DFT results

formula	space group	functional	result
La2Pt4BiSb3	P-4m2	r2SCAN meta-GGA	5p orbital population per Sb atom (occupied states) 3.4; centroid of the occupied Sb 5p PDOS (EF = 0) -4.11 eV
triclinic (C4H10N2)(C6H6O2)	#2	r2SCAN+rVV10	2p orbital population per C atom (occupied states) 2.8; centroid of the occupied C 2p PDOS (E_VBM = 0) -5.60 eV; 1s orbital population per H atom (occupied states) 0.6; centroid of the occupied H 1s PDOS (E_VBM = 0) -6.19 eV; 2p orbital population per O atom (occupied states) 4.7; centroid of the occupied O 2p PDOS (E_VBM = 0) -4.97 eV
tetragonal CrGeWO6	#102	r2SCAN+U	3d orbital population per Cr atom (occupied states) 4.0; centroid of the occupied Cr 3d PDOS (E_VBM = 0) -2.44 eV; 4s orbital population per Ge atom (occupied states) 0.6; centroid of the occupied Ge 4s PDOS (E_VBM = 0) -8.61 eV; 4p orbital population per Ge atom (occupied states) 0.9; centroid of the occupied Ge 4p PDOS (E_VBM = 0) -6.01 eV
rhombohedral Rb4CdF6	#167	r2SCAN meta-GGA	4p orbital population per Rb atom (occupied states) 6.0; centroid of the occupied Rb 4p PDOS (E_VBM = 0) -7.65 eV; 4d orbital population per Cd atom (occupied states) 9.9; centroid of the occupied Cd 4d PDOS (E_VBM = 0) -4.87 eV; 2p orbital population per F atom (occupied states) 5.8; centroid of the occupied F 2p PDOS (E_VBM = 0) -1.03 eV
hexagonal Y3Mg3IrPd2	#189	r2SCAN meta-GGA	4d orbital population per Y atom (occupied states) 2.1; centroid of the occupied Y 4d PDOS (EF = 0) -2.23 eV; 5d orbital population per Ir atom (occupied states) 8.5; centroid of the occupied Ir 5d PDOS (EF = 0) -2.47 eV; 4d orbital population per Pd atom (occupied states) 9.4; centroid of the occupied Pd 4d PDOS (EF = 0) -3.49 eV
hexagonal Sr2Pt6Ge3	#189	r2SCAN meta-GGA	5d orbital population per Pt atom (occupied states) 9.1; centroid of the occupied Pt 5d PDOS (EF = 0) -3.16 eV; 4s orbital population per Ge atom (occupied states) 1.5; centroid of the occupied Ge 4s PDOS (EF = 0) -9.24 eV; 4p orbital population per Ge atom (occupied states) 2.9; centroid of the occupied Ge 4p PDOS (EF = 0) -3.87 eV
tetragonal NbCo8	#139	r2SCAN meta-GGA	4d orbital population per Nb atom (occupied states) 4.5; centroid of the occupied Nb 4d PDOS (EF = 0) -3.46 eV; 3d orbital population per Co atom (occupied states) 7.8; centroid of the occupied Co 3d PDOS (EF = 0) -2.85 eV
triclinic Rb2ZnPu3O12	#2	r2SCAN+U	4p orbital population per Rb atom (occupied states) 6.0; centroid of the occupied Rb 4p PDOS (E_VBM = 0) -9.82 eV; 3d orbital population per Zn atom (occupied states) 9.9; centroid of the occupied Zn 3d PDOS (E_VBM = 0) -4.95 eV; 6d orbital population per Pu atom (occupied states) 1.6; centroid of the occupied Pu 6d PDOS (E_VBM = 0) -3.71 eV
cubic ScCoPdZn	#216	r2SCAN meta-GGA	3d orbital population per Zn atom (occupied states) 10; centroid of the occupied Zn 3d PDOS (EF = 0) -7.01 eV
SrWON2	Pmc21	r2SCAN meta-GGA	5d orbital population per W atom (occupied states) 3.4; centroid of the occupied W 5d PDOS (E_VBM = 0) -4.81 eV; 2p orbital population per O atom (occupied states) 5.0; centroid of the occupied O 2p PDOS (E_VBM = 0) -4.02 eV; 2p orbital population per N atom (occupied states) 4.2; centroid of the occupied N 2p PDOS (E_VBM = 0) -3.10 eV
monoclinic K2Cu2CrTe4	#12	r2SCAN+rVV10	5s orbital population per Te atom (occupied states) 1.8; centroid of the occupied Te 5s PDOS (EF = 0) -11.07 eV; 5p orbital population per Te atom (occupied states) 4.8; centroid of the occupied Te 5p PDOS (EF = 0) -2.58 eV
Ta2Ru3Ga	P4/mmm	r2SCAN meta-GGA	4p orbital population per Ga atom (occupied states) 2.2; centroid of the occupied Ga 4p PDOS (EF = 0) -4.46 eV
monoclinic Cd(NO3)(OH)	#14	r2SCAN meta-GGA	4d orbital population per Cd atom (occupied states) 10; centroid of the occupied Cd 4d PDOS (E_VBM = 0) -5.94 eV; 2p orbital population per N atom (occupied states) 1.8; centroid of the occupied N 2p PDOS (E_VBM = 0) -7.73 eV; 1s orbital population per H atom (occupied states) 0.3; centroid of the occupied H 1s PDOS (E_VBM = 0) -5.28 eV
Y2Zn6In	P-3m1	r2SCAN meta-GGA	4d orbital population per Y atom (occupied states) 2.6; centroid of the occupied Y 4d PDOS (EF = 0) -2.02 eV; 3d orbital population per Zn atom (occupied states) 10; centroid of the occupied Zn 3d PDOS (EF = 0) -7.55 eV; 5s orbital population per In atom (occupied states) 1.3; centroid of the occupied In 5s PDOS (EF = 0) -6.30 eV
HfZrBi4	I422	r2SCAN+rVV10	6p orbital population per Bi atom (occupied states) 3.3; centroid of the occupied Bi 6p PDOS (EF = 0) -2.94 eV
orthorhombic Ba6Zn5In	#65	r2SCAN meta-GGA	5p orbital population per In atom (occupied states) 3.2; centroid of the occupied In 5p PDOS (EF = 0) -0.89 eV